{"compound": "Ga₀.₇₅Al₀.₂₅N/AlN heterojunction grown on AlN(0001)", "method": "HSE06 + spin-orbit coupling", "remark": "this method failed a lab check: barrier for holes", "barrier height for holes going from Ga0.75Al0.25N to AlN [eV]": 0.642}
{"compound": "C₆H₈O₃", "space_group": "P2₁/c, no. 14", "method": "r2SCAN+rVV10", "distance between the nearest hydrogen and oxygen atoms [Å]": 1.00, "distance between the nearest carbon and hydrogen atoms [Å]": 1.09, "distance between the nearest carbon and oxygen atoms [Å]": 1.22}
{"compound": "Sr₂ScAlS₅", "space_group": "Cmc2₁, no. 36", "method": "r2SCAN + spin-orbit coupling", "spin splitting of the valence band [meV]": 0.00, "conduction band spin-splitting energy [meV]": 0.00}
{"compound": "La₂PtS", "space_group": "R3̄m, no. 166", "method": "r2SCAN+rVV10", "average net Bader charge per La atom [e]": 1.62, "average net Bader charge per Pt atom [e]": -1.79, "average net Bader charge per S atom [e]": -1.44}
{"compound": "Cs3TbF6", "space_group": "Fm-3m", "method": "r²SCAN", "energy separation between the two highest valence bands [eV]": 0.00}
{"compound": "Pt₉Ga₂Sn", "space_group": "P4/mmm, no. 123", "method": "r²SCAN", "resistivity–mean free path product along the worst axis [×10⁻¹⁶ Ω m²]": 36.5}
{"compound": "Hf(101̄0)/Ga₃PO₇(112̄0) junction", "method": "r2SCAN+rVV10", "shortest interatomic distance across the interface [Å]": 2.01}
{"compound": "BaCa₂MgSi₂O₈", "space_group": "P3̄, no. 147", "method": "r2SCAN shifted to the HSE06 gap", "no(589 nm)": 1.75, "refractive index nc at 589 nm": 1.78}
{"compound": "RbKBaSrBr6", "space_group": "R3", "method": "PET-OMAD-S+D3(BJ) (machine-learned potential)", "remark": "without LO-TO splitting", "top zone-centre optical mode [cm⁻¹]": 153}
{"compound": "RbAuBr₃", "space_group": "C2/m, no. 12", "system": "holes", "method": "r2SCAN + spin-orbit coupling", "remark": "The undoped crystal's own electrons and holes change the coefficient by 10 μV/K or more up to 10¹⁹ per cm³ at 600 K and up to 10²⁰ at 900 K, and the second set's often at heavier doping and lower temperature too. Those values, of which some even have their sign reversed, hang on the gap, and on giving electrons and holes the same relaxation time. r2SCAN usually makes a gap too narrow. HSE06 gives these bands a gap of 0.76 eV", "Seebeck coefficient S at T = 900 K and doping concentration 1e+18 cm⁻³ [μV K⁻¹]": -62, "Seebeck coefficient S at T = 900 K and doping concentration 1e+19 cm⁻³ [μV K⁻¹]": 76, "Seebeck coefficient S at T = 900 K and doping concentration 1e+20 cm⁻³ [μV K⁻¹]": 250, "Seebeck coefficient S at T = 900 K and doping concentration 1e+21 cm⁻³ [μV K⁻¹]": 86}
{"compound": "TiAl₃(101)/hexagonal ZnS(101̄0) [4H polytype] junction", "method": "r2SCAN+rVV10", "remark": "this method failed a lab check: work of separation", "work of separation per unit area [J m⁻²]": 1.63}
{"compound": "ordered TiPdGa₀.₅Al₀.₅", "space_group": "P6̄m2, no. 187", "method": "r²SCAN", "shear modulus G [GPa]": 55.7, "Young's modulus [GPa]": 148, "ν": 0.33, "crystal density [g/cm^3]": 7.34, "modulus of hydrostatic compression [GPa]": 143, "universal anisotropic index": 0.84}
{"compound": "Ca₂Pt₃AlSi₄", "space_group": "C222, no. 21", "method": "SG4", "density of states N(E) averaged over approximately EF ± 0.4 eV [states/eV per atom]": 0.356}
{"compound": "Ba₂MgF₆", "space_group": "I4/mmm, no. 139", "method": "r²SCAN", "formation energy [eV/atom]": -4.07}
{"compound": "ordered Mg₀.₅Hg₀.₅Te", "space_group": "I4̄2d, no. 122", "system": "interstitial H (Hᵢ), in the growth that favours it most", "method": "r2SCAN+rVV10 with HSE06 band edges", "midgap formation energy [eV]": 1.65}
{"compound": "LiSn(NH₂)₃", "space_group": "P2₁/c, no. 14", "method": "r2SCAN+rVV10", "bulk modulus B [GPa]": 13}
{"compound": "β-KrF₂", "system": "at 8 GPa", "method": "r2SCAN+D3(BJ)", "effective mass of electrons [m_0]": 0.77}
{"compound": "tetragonal YSi₂(001)/Cu₂CdGeSe₄(001) junction", "method": "r2SCAN+rVV10", "shortest interatomic distance across the interface [Å]": 2.35, "interfacial dipole [eV]": 0.105}
{"compound": "Ba₂GaGeN", "space_group": "P2₁/m, no. 11", "system": "N monovacancy (V_N)", "method": "HSE", "remark": "further charges may be stable", "(0/1+) donor level above the valence band [eV]": 0.38, "(0/1+) donor level below the conduction band [eV]": 0.00}
{"compound": "TiMn3Pd12", "space_group": "P4/mmm", "method": "r²SCAN", "max. atomic-sphere spin moment ms [μB]": 4.20}
{"compound": "Cu₃Ag", "space_group": "R3̄m, no. 166", "method": "r²SCAN", "small-sphere absorption in water over the 400–700 nm range [μm²/μm³]": 31, "small-sphere absorption in water over the 700–1350 nm range [μm²/μm³]": 1.1}
{"compound": "ZnS", "space_group": "P3m1, no. 156", "system": "at 300 K", "method": "r²SCAN", "phonon thermal conductivity [W/(m K)]": 26, "lattice thermal conductivity κl in the absence of isotopic disorder [W/(m K)]": 29, "polycrystalline lattice thermal conductivity (100 nm grain size) [W/(m K)]": 8.9, "phonon thermal diffusivity Dph [mm²/s]": 14, "CV per unit volume [MJ/(m³ K)]": 1.91, "heat-capacity-weighted anharmonic linewidth-to-frequency ratio in percent": 1.8, "experimental value": "ZnS (phase not stated): thermal conductivity 27 W/(m K) (grade ZnS(m))"}
{"compound": "Gd₇O₁₂", "space_group": "R3̄, no. 148", "method": "r²SCAN", "mean force-constant self-term for Gd [N/m]": 170, "mean force-constant self-term for O [N/m]": 120}
{"compound": "Al₆Ge₅", "space_group": "R3̄c, no. 167", "system": "at 600 K", "method": "r²SCAN", "wavenumber below which vibrational modes carry 50% of the heat current [cm⁻¹]": 39, "wavenumber below which vibrational modes carry 90% of the heat current [cm⁻¹]": 96}
{"compound": "perovskite CaSnO₃(1 0 0) surface", "system": "5.7 Å film", "method": "N12", "calculated minimum direct band gap [eV]": 2.145}
{"compound": "Pt₃Cu₃Ga₂", "space_group": "Pmmm, no. 47", "method": "r²SCAN", "bare plasma frequency ωpl [eV]": 4.92, "square root of the mean-square Fermi velocity [×10⁵ m/s]": 7.47, "figure of merit ρ0λ [×10⁻¹⁶ Ω m²]": 16.6, "smallest intraband plasma frequency [eV]": 3.96, "maximum plasma frequency [eV]": 5.48, "resistivity–mean free path product along the best axis [×10⁻¹⁶ Ω m²]": 14.8}
{"compound": "LiAl2", "space_group": "Fm-3m", "method": "r²SCAN", "crystal density [g/cm^3]": 1.928, "average nearest-neighbor distance [Å]": 2.573, "a [Å]": 5.942, "Li-site bond length averaged over the 8 nearest neighbours [Å]": 2.573}
{"compound": "CsTmCoS3", "space_group": "Cmcm", "method": "r2SCAN+rVV10", "remark": "4f levels left out; 4f moments left out", "band gap pressure coefficient [meV/GPa]": -33.7, "calculated hydrostatic deformation potential of the gap (dE_g/dlnV) [eV]": 1.16, "calculated direct band gap deformation potential ∂Eg,dir/∂ln V [eV]": 1.16, "d ln μ/d ln V of the magnetic moment μ": 0.15, "modulus of hydrostatic compression [GPa]": 34.3}
{"compound": "NaYb(CO₃)F₂", "space_group": "Pnma, no. 62", "method": "r²SCAN", "average net Bader charge per Na atom [e]": 0.91, "average net Bader charge per Yb atom [e]": 2.30, "average net Bader charge per C atom [e]": 2.39, "average net Bader charge per O atom [e]": -1.32, "average net Bader charge per F atom [e]": -0.82}
{"compound": "V₃Te", "space_group": "Pm3̄n, no. 223", "method": "AM05", "density of states N(E) averaged over approximately EF ± 0.4 eV [states/eV per atom]": 0.634}
{"compound": "Cu2ZnCl4", "space_group": "I-42m", "method": "PET-OMat-S (machine-learned potential)", "formation energy [eV/atom]": -0.87}
{"compound": "NaMgVCl6", "space_group": "P-31c", "method": "r2SCAN+U", "calculated electronic band gap [eV]": 1.43}